DFT results

Co4AlB (I422)
functional: MS2
remark: another spin order may be lower
net magnetic moment: 5.55 μB per formula unit

Mg(OH)Br (magnesium hydroxybromide) (P63mc, hexagonal)
functional: r2SCAN+D3
net magnetic moment: 0.00 μB per formula unit

Sc11Fe4 (Fm-3m)
functional: r2SCAN
net magnetic moment: 2.08 μB per formula unit

KSrHfTaN4 (P4/nmm)
functional: r2SCAN
net magnetic moment: 0.00 μB per formula unit

Cu4 K2 S3 (P63/mcm, hexagonal)
functional: r2SCAN+rVV10
net magnetic moment: 0.00 μB per formula unit

Ca2RuO4 (P21/c)
functional: r2SCAN
net magnetic moment: 2.00 μB per formula unit

Al2 Cr2 K2 O7 (P-3m1, trigonal)
functional: PBE+U
net magnetic moment: 0.00 μB per formula unit

In2 Nb1 O6 V1 (R-3, rhombohedral)
functional: PBEsol
remark: another spin order may be lower
net magnetic moment: 1.55 μB per formula unit

Mg(BF4)2 (magnesium tetrafluoroborate) (P4/nnc, tetragonal)
functional: r2SCAN
net magnetic moment: 0.00 μB per formula unit

Bi1 In2 (Imma, orthorhombic)
functional: r2SCAN
net magnetic moment: 0.00 μB per formula unit

Ca2 Cl8 Mn1 Tl1 (P2/m, monoclinic)
functional: r2SCAN+U+rVV10
net magnetic moment: 0.00 μB per formula unit

Ga1 Pt1 Sr2 (Amm2, orthorhombic)
functional: r2SCAN
net magnetic moment: 0.00 μB per formula unit

HfRuN2 (P4/mmm)
functional: RPBE
remark: another spin order may be lower
net magnetic moment: 0.50 μB per formula unit

Fe1 Ni1 Pd1 Pt1 (P2/m, monoclinic)
functional: r2SCAN+rVV10
remark: another spin order may be lower
net magnetic moment: 4.63 μB per formula unit

Sc2 Si3 Zr3 (P63/mcm, hexagonal)
functional: PBE
net magnetic moment: 0.00 μB per formula unit

Bi2OTe2 (P4/nmm)
functional: r2SCAN+rVV10
net magnetic moment: 0.00 μB per formula unit

C10H8MnN6O4S2 (P-1, triclinic)
functional: r2SCAN+rVV10
net magnetic moment: 0.00 μB per formula unit

Nb1 Sn2 (Fddd, orthorhombic)
functional: PBE
net magnetic moment: 0.00 μB per formula unit

monoclinic wolframite-type copper tungstate (P2/c, monoclinic)
functional: PBEsol
remark: not the ground state
net magnetic moment: 0.99 μB per formula unit

chalcopyrite-type NaPN2
functional: HSE06
net magnetic moment: 0.00 μB per formula unit

Cl2 F4 O1 (C2, monoclinic)
functional: vdW-DF3-opt2
net magnetic moment: 0.00 μB per formula unit

B1 Mn2 Ti1 (Cmcm, orthorhombic)
functional: r2SCAN
remark: another spin order may be lower
net magnetic moment: 1.52 μB per formula unit

Mo5 Nb6 V1 (Immm, orthorhombic)
functional: r2SCAN
net magnetic moment: 0.00 μB per formula unit

Bi2 Cl1 Er1 O4 (P4/mmm, tetragonal)
functional: r2SCAN+rVV10
remark: 4f moments left out
net magnetic moment: 0.00 μB per formula unit